Calculated properties

Calculations on tetragonal ZnIn<sub>2</sub>Se<sub>4</sub> (P-42m) (-1% biaxial strain parallel to (001)) with HSE06 yield a strain along the (001) plane normal of 1.064 %.

With HSE06, we obtain for tetragonal BeCaO<sub>2</sub> (I-42d) (+1% biaxial strain parallel to (001)) a strain along the (001) plane normal of -1.532 %.

With HSE06, we obtain for La2FeAlO6 (I4/m) (-1.5% biaxial strain in the (001) plane) (remark: not the ground state) a strain along the (001) plane normal of 1.193 %.

With r2SCAN, we obtain for AgCuPS4 (I-4) (-0.75% biaxial strain in the (001) plane) a strain along the (001) plane normal of 1.133 %.

Calculations on SiGe3O8 (P-4) (+2.4% biaxial strain in the (001) plane) with HSE06 yield a strain along the (001) plane normal of -1.723 %.

Calculations on MnGaGe (P4/nmm) (+3.6% biaxial strain in the (001) plane) with PBEsol yield a strain along the (001) plane normal of -2.225 %.